{"formula": "C16H26Cu2N4O12", "sg": "P-1", "xc": "r2SCAN+rVV10", "mean Bader basin volume (N) [Å³]": 13.2, "mean Bader basin volume (H) [Å³]": 4.7, "mean Bader basin volume (Cu) [Å³]": 9.2, "mean Bader basin volume (C) [Å³]": 8.6, "mean Bader basin volume (O) [Å³]": 16.5}
{"formula": "K2CrOF5", "sg": "Cmcm", "xc": "r2SCAN+U", "elastic constant (C44) [GPa]": 13.6, "elastic constant (C55) [GPa]": 12.0, "elastic constant (C66) [GPa]": 9.4}